MACE-MPA-0 (machine-learned potential) gives AgAuIn$_{2}$Ni$_{2}$ (Amm2, No. 38) a unit-cell volume (12 atoms) of 227.0 Å³ and a volume per atom of 18.92 Å³.

r2SCAN+rVV10 gives AgAuGa$_{2}$Se$_{2}$Te$_{2}$ (C2, No. 5) a unit-cell volume (16 atoms) of 432.5 Å³ and a volume per atom of 27.03 Å³.

r2SCAN gives H$_{6}$TcY$_{2}$Zr$_{2}$ (I4/mmm, No. 139) a unit-cell volume (Z = 2) of 263.6 Å³ and a volume per atom of 11.98 Å³.

r2SCAN+rVV10 predicts that In$_{2}$Na$_{2}$S$_{3}$Se (C2, No. 5) has a unit-cell volume of 424.6 Å³ and a number of formula units Z of 2.

r2SCAN+rVV10 gives ordered GeTe$_{0.5}$Se$_{0.5}$ (R-3m, No. 166) a unit-cell volume (hexagonal axes) of 288.1 Å³, a number of atoms in the cell of 12 and a volume per atom of 24.01 Å³.

PET-OMAD-S (machine-learned potential) gives CMo$_{2}$N$_{3}$Ti$_{2}$ (R3m, No. 160) a unit-cell volume (hexagonal axes, Z = 3) of 232.7 Å³.

PBEsol gives Cd$_{2}$HgMg$_{2}$S$_{4}$Se (Imm2, No. 44) a unit-cell volume of 393.2 Å³, a number of atoms in the cell of 20 and a volume per atom of 19.66 Å³.

r2SCAN+rVV10 predicts that AlSe$_{4}$V$_{2}$ (Fd-3m, No. 227) has a unit-cell volume of 1180 Å³ and a number of atoms in the cell of 56.

r2SCAN+rVV10 predicts that AgP$_{2}$Se$_{6}$Sn (C2, No. 5) has a unit-cell volume of 506.2 Å³ and a number of formula units Z of 2.

HSE06 predicts that Co$_{2}$GeNi (P4/mmm, No. 123) (remark: doubtful) has a unit-cell volume of 48.89 Å³, a number of atoms in the cell of 4 and a volume per atom of 12.22 Å³.

vdW-DF-cx gives C$_{3}$HfMoTa (C2/m, No. 12) a unit-cell volume of 268.1 Å³ and a number of formula units Z of 4.

PBEsol predicts that Cl$_{6}$Cs$_{2}$NaV (Fm-3m, No. 225) has a unit-cell volume of 1070 Å³ and a number of atoms in the cell of 40.

PBEsol gives AlAu$_{4}$Ga$_{3}$O$_{8}$ (P1, No. 1) a unit-cell volume of 242.7 Å³, a number of formula units Z of 1 and a volume per atom of 15.17 Å³.

r2SCAN gives FeHf (Pm-3m, No. 221) a unit-cell volume of 30.74 Å³, a number of atoms in the cell of 2 and a volume per atom of 15.37 Å³.

PBE predicts that MnRb$_{2}$Te$_{2}$ (Ibam, No. 72) has a unit-cell volume (20 atoms) of 820.5 Å³.

r2SCAN+rVV10 predicts that C$_{13}$H$_{11}$ClN$_{2}$O$_{2}$ (P-1, No. 2) has a unit-cell volume of 555.6 Å³ and a number of formula units Z of 2.

r2SCAN gives HfPt2 (Cmcm) a unit-cell volume of 205.1 Å³, a number of formula units Z of 4 and a volume per atom of 17.09 Å³.

PBEsol gives LiHfIrGe (F-43m) a unit-cell volume (Z = 4) of 238.2 Å³.

r2SCAN gives NaRbTe (F-43m, No. 216) a unit-cell volume (Z = 4) of 518.3 Å³ and a volume per atom of 43.20 Å³.

HSE12s gives Al$_{2}$Mo (Cmmm, No. 65) a unit-cell volume (Z = 4) of 178.6 Å³.

r2SCAN+rVV10 gives ruthenium platinum nickel silicide (RuPtNiSi3) (No. 160) a unit-cell volume (hexagonal axes) of 262.1 Å³ and a number of atoms in the cell of 18.

r2SCAN+U predicts that RbCe2Br7 (Cmmm) has a unit-cell volume of 798.2 Å³ and a number of formula units Z of 2.

vdW-DF-cx predicts that rock-salt TiN (Fm-3m) has a unit-cell volume (Z = 4) of 75.34 Å³.

PET-OMat-S (machine-learned potential) predicts that hexagonal yttrium oxysulfide (P-3m1, No. 164) has a unit-cell volume of 82.90 Å³ and a number of atoms in the cell of 5.

r2SCAN predicts that O$_{5}$RuW (I4mm, No. 107) (remark: doubtful) has a unit-cell volume (14 atoms) of 237.1 Å³.

PBEsol gives Al$_{2}$Fe$_{3}$Si (P-3m1, No. 164) a unit-cell volume (Z = 1) of 65.82 Å³.

PBEsol+D3 gives Na$_{2}$SSe (P6$_{3}$mc, No. 186) a unit-cell volume of 178.0 Å³ and a number of formula units Z of 2.

r2SCAN predicts that ordered Ba0.5Ca0.5PtO3 (Amm2, orthorhombic) has a unit-cell volume of 252.1 Å³ and a number of atoms in the cell of 20.

HSE06 gives ordered Mg$_{0.2}$Zn$_{0.8}$O (Cm, No. 8) a unit-cell volume (40 atoms) of 476.4 Å³.

RPBE predicts that TiAl (titanium aluminide) (I4$_{1}$/amd, No. 141) has a unit-cell volume (Z = 4) of 134.0 Å³.

r2SCAN predicts that RbNi14Cu7Zn5Te2 (P4mm) has a unit-cell volume of 388.9 Å³, a number of formula units Z of 1 and a volume per atom of 13.41 Å³.

r2SCAN predicts that Cs$_{2}$F$_{4}$O$_{2}$Re (C2/m, No. 12) has a unit-cell volume of 341.1 Å³ and a number of formula units Z of 2.